Computed values

La2CuAu [Pmn21] by r²SCAN => Im ε_inter at ħω = 0.5 eV 72, Im ε_inter at ħω = 0.75 eV 61, Im ε_inter at ħω = 1 eV 48, Im ε_inter at ħω = 1.25 eV 38, Im ε_inter at ħω = 1.5 eV 25, Im ε_inter at ħω = 2 eV 13
Na4PbO4 [P-1], interstitial O by HSE => donor level (+/0) above Ev 1.43 eV, donor level (+/0) below Ec 1.39 eV, acceptor level (0/-) above Ev 2.23 eV, acceptor level (0/-) below Ec 0.58 eV